DFT results

CoFe7 in Im-3m; r²SCAN; wavenumber shift per unit pressure of the highest-lying mode: 3.0 cm-1/GPa; mode Grüneisen parameter of the highest-frequency phonon: 1.93; minimum mode Grüneisen parameter for frequencies at or above 50 cm-1: 1.1; modulus of volume elasticity: 205 GPa
amorphous B75H25 at 1.286 g/cm³; r²SCAN+rVV10 (remark: a learned potential made the glass; this method failed its lab check; its conductivities tend to be low); thermal conductivity (Allen-Feldman, 100 K): 0.203 W/mK; thermal conductivity (Allen-Feldman, 150 K): 0.293 W/mK; thermal conductivity (Allen-Feldman, 200 K): 0.370 W/mK; thermal conductivity (Allen-Feldman, 250 K): 0.435 W/mK; thermal conductivity (Allen-Feldman, 400 K): 0.561 W/mK; thermal conductivity (Allen-Feldman, 500 K): 0.607 W/mK
AgCuO4Y2(10-11) surface in P-6m2, a half layer of Y termination above O, from the bulk band edges; HSE06; surface electron affinity χ: 0.38 eV
NdYb3S6 in P21/m, at 300 K; r²SCAN+rVV10 (remark: metallic, and in good metals electrons carry most of the heat; the lattice part leaves out scattering by electrons, so may be too high); lattice thermal conductivity along the a axis within a single 100 nm grain: 2.0 W/mK; lattice thermal conductivity along the b axis within a single 100 nm grain: 3.5 W/mK; κL ∥ c (within one 100 nm grain): 1.4 W/mK
Ca4P8Sr in C2/m, T/K = 300; r²SCAN; κph: 4.3 W/mK; monoisotopic lattice thermal conductivity: 4.3 W/mK; lattice thermal conductivity including grain-boundary scattering (100 nm grains): 2.9 W/mK; lattice heat diffusivity: 2.7 mm²/s; constant-volume heat capacity: 1.60 MJ/(m³ K); heat-capacity-weighted relative anharmonic linewidth (% of phonon frequency): 0.99
Al3IrNi2Y3(20-21) surface in P-62m, non-spin-polarized; r²SCAN; surface energy: 1.45 J m-2
I-42d AgInSe2(103) on Cmcm CaSO4(001); r²SCAN+rVV10; ideal work of separation (W_sep): 0.27 J m-2; shortest distance across the interface: 2.49 angstrom; interface dipole: 0.48 eV
HfZrTiPd4As4 in Pm; r²SCAN; bulk elastic modulus: 136 GPa
OZn in I4cm; r²SCAN; calculated electronic band gap: 1.37 eV; vs experiment: OZn (phase not stated): band gap = 3.4 eV (Zn-excess phosphor)
α-O7P2Sn2; r²SCAN; net spin moment: 0.00 μ_B/atom
ErZnAsO in P4/nmm; r²SCAN+rVV10; bulk elastic modulus: 91 GPa
Ag2CdO4 in I4_1/a, N substituting for O (NO), equilibrated with the crystal's decomposition phases; r²SCAN with HSE06 band edges; formation energy at the VBM for charge state 0: 4.49 eV; formation energy at the VBM for charge state -1: 6.53 eV
BaLaNbNiO6 in P1; r²SCAN+U shifted to the HSE06 gap; direct optical absorption onset E_onset at 1 μm⁻¹: 4.79 eV; calculated blueshift of the absorption onset from the bandgap: 0.11 eV; direct optical absorption onset E_onset at 10 μm⁻¹: 4.94 eV; α at 589 nm (direct transitions only): 0.00 per μm; photovoltaic efficiency limit of a 0.5 μm film from direct optical transitions: 0.0 %
Co7CuMoTa3 in P3m1; PBEsol; volumetric mass density: 12.68 g/cm^3; average nearest-neighbour interatomic distance: 2.454 angstrom; cell length a: 4.717 angstrom; c: 7.580 angstrom; Mo-site bond length averaged over the 16 nearest neighbours: 2.783 angstrom
beta-BaCu4S3, K substituting for Ba (KBa); r²SCAN with HSE06 band edges (remark: The perfect crystal gains by a distortion that a defect or a carrier set off in another calculation, so it is probably unstable at 0 K, and these numbers are for the undistorted form); trap level Et − Ev (0/1−): 0.01 eV; trap depth Ec − Et (0/1−): 0.87 eV
AsFO in Cc; rVV10; orientationally averaged effective hole mass (harmonic average): 1.510 m₀